{"formula": "B2 ScCd", "xc": "optB88-vdW", "conventional cell volume (Z = 1) [Å³]": 43.56}
{"formula": "monoclinic In2ZnSnN4", "sg": "Pm", "xc": "HISS", "volume of the conventional unit cell [Å³]": 113.7, "number of atoms in the cell": 8}
{"formula": "cubic Mn4Co8Zn3In", "sg": "Pm-3m", "xc": "GGA-PBEsol", "volume of the unit cell (16 atoms) [Å³]": 183.0}
{"formula": "trigonal CdZnS2", "sg": "P3m1", "xc": "Stillinger-Weber (force field)", "unit cell volume [Å³]": 354.3, "number of formula units Z": 4}
{"formula": "B2 BePd", "sg": "Pm-3m", "xc": "optB86b-vdW", "volume of the conventional unit cell (2 atoms) [Å³]": 22.37}
{"formula": "monoclinic Ag4Cu2F9", "sg": "C2/c", "xc": "r²SCAN", "unit cell volume (Z = 4) [Å³]": 838.8, "volume per atom [Å³]": 13.98}
{"formula": "tetragonal BaO2", "xc": "optB88-vdW", "unit-cell volume (6 atoms) [Å³]": 101.8}
{"formula": "monoclinic Sc6PS2", "sg": "C2/m", "xc": "r²SCAN", "cell volume [Å³]": 380.9, "number of formula units Z": 2}
{"formula": "trigonal KGe2H", "sg": "P3m1", "xc": "r²SCAN", "cell volume [Å³]": 86.68, "number of formula units Z": 1}
{"formula": "LaYCN2O2", "sg": "P3m1", "xc": "GGA-PBEsol", "volume of the unit cell (7 atoms) [Å³]": 104.7, "volume per atom [Å³]": 14.95}
{"formula": "monoclinic B2SbAs", "sg": "Cm", "xc": "PET-OMat-S (machine-learned potential)", "volume of the conventional unit cell (Z = 6) [Å³]": 388.5}
{"formula": "rhombohedral Sb6MoO12", "sg": "R-3", "xc": "PBEsol0", "unit cell volume (hexagonal axes, Z = 3) [Å³]": 888.3}
{"formula": "rhombohedral TaRh3", "sg": "R-3m", "xc": "GGA-PBEsol", "unit cell volume (hexagonal axes) [Å³]": 512.2, "number of formula units Z": 9}
{"formula": "trigonal PdCuIn2", "sg": "P-3m1", "xc": "r²SCAN", "unit cell volume (4 atoms) [Å³]": 78.05}
{"formula": "orthorhombic MgSnO3", "sg": "Cmcm", "xc": "GGA-PBEsol", "unit cell volume (Z = 4) [Å³]": 217.3}
{"formula": "Sc2Au2CuAg", "sg": "I4/mmm", "xc": "GGA-PBEsol", "volume of the unit cell [Å³]": 410.3, "number of formula units Z": 4}
{"formula": "monoclinic TiPtSe2Te2", "sg": "Cm", "xc": "rev-vdW-DF2", "volume of the conventional unit cell [Å³]": 285.2, "number of formula units Z": 2}
{"formula": "tetragonal Nb3Mn2Ag", "sg": "P4/mmm", "xc": "PET-OMat-S (machine-learned potential)", "volume of the conventional unit cell [Å³]": 94.65, "number of atoms in the cell": 6}
{"formula": "triclinic ZnVO3", "sg": "P-1", "xc": "r2SCAN+U", "unit cell volume [Å³]": 103.7, "number of formula units Z": 2, "volume per atom [Å³]": 10.37}
{"formula": "ZrTaW2Si8", "sg": "C222", "xc": "PET-OMat-S (machine-learned potential)", "conventional cell volume [Å³]": 349.8, "number of formula units Z": 2}
{"formula": "tetragonal Sr2HfSnO6", "sg": "I4/m", "xc": "GGA-PBEsol", "cell volume V (Z = 2) [Å³]": 266.7}
{"formula": "monoclinic RbP3O8", "sg": "C2", "xc": "r²SCAN", "unit cell volume [Å³]": 451.7, "number of formula units Z": 2}
{"formula": "KRbAl2Ge2O8", "sg": "P3", "xc": "SevenNet-0 (machine-learned potential)", "unit cell volume [Å³]": 228.9, "number of formula units Z": 1}
{"formula": "monoclinic Li5RuO4", "sg": "C2/m", "xc": "r²SCAN", "conventional cell volume (20 atoms) [Å³]": 199.5}